Simulation summary

crystal  space group  system  functional  result
molybdenum phosphide MoP  P-6m2  at 6 GPa  AM05  in-plane ρλ product 12.22 10⁻¹⁶ Ω m²; ρ_0λ along c 8.792 10⁻¹⁶ Ω m²
intermetallic RuRhAl2  P4/mmm  1 + 1 superlattice  GGA-PBEsol  in-plane ρλ product 10.09 10⁻¹⁶ Ω m²; ρ_0λ along c 11.52 10⁻¹⁶ Ω m²; ν_H 0.266; longitudinal wave speed c_L in a polycrystal 6.793 km s⁻¹; transverse elastic wave velocity in the polycrystal 3.838 km s⁻¹; Θ_D (elastic) 538.6 K
rubidium sulfide RbS2  I4/mmm  -  r²SCAN  in-plane ρλ product 33.16 10⁻¹⁶ Ω m²; ρ_0λ along c 9.705 10⁻¹⁶ Ω m²
intermetallic TiAgAl  I4mm  on the lattice of TiCuAl  GGA-PBEsol  in-plane ρλ product 12.62 10⁻¹⁶ Ω m²; ρ_0λ along c 12.83 10⁻¹⁶ Ω m²
Pd  Fm-3m  -2% biaxial strain in the (001) plane  GGA-PBE  in-plane ρλ product 4.115 10⁻¹⁶ Ω m²; ρ_0λ along c 4.171 10⁻¹⁶ Ω m²; strain energy 5.362 meV/atom; direction-averaged in-plane stress σ_ip (positive for tension) -2.869 GPa
L12 Al3Sc  -  +2.4% biaxial strain in the (111) plane  GGA-PBEsol  in-plane ρλ product 12.80 10⁻¹⁶ Ω m²; ρ_0λ along c 13.22 10⁻¹⁶ Ω m²; strain energy 11.72 meV/atom; direction-averaged in-plane stress σ_ip (positive for tension) 4.436 GPa
intermetallic LaGa2  P6/mmm  on the lattice of YGa2  GGA-PBEsol  in-plane ρλ product 12.19 10⁻¹⁶ Ω m²; ρ_0λ along c 20.81 10⁻¹⁶ Ω m²
intermetallic Ag2Au  R-3m  -  GGA-PBEsol  in-plane ρλ product 8.244 10⁻¹⁶ Ω m²; ρ_0λ along c 11.12 10⁻¹⁶ Ω m²
hafnium niobium nitride HfNbN2  P-6m2  -  r²SCAN  in-plane ρλ product 11.04 10⁻¹⁶ Ω m²; ρ_0λ along c 35.20 10⁻¹⁶ Ω m²
hcp K  P63/mmc  -  RPBE  in-plane ρλ product 20.95 10⁻¹⁶ Ω m²; ρ_0λ along c 20.79 10⁻¹⁶ Ω m²
rock-salt TaC  Fm-3m  +0.8% biaxial strain in the (001) plane  r²SCAN  in-plane ρλ product 7.068 10⁻¹⁶ Ω m²; ρ_0λ along c 7.056 10⁻¹⁶ Ω m²; strain energy 3.357 meV/atom; direction-averaged in-plane stress σ_ip (positive for tension) 6.055 GPa
zirconium titanium carbide ZrTiC  R3m  -  PW91  in-plane ρλ product 12.74 10⁻¹⁶ Ω m²; ρ_0λ along c 22.19 10⁻¹⁶ Ω m²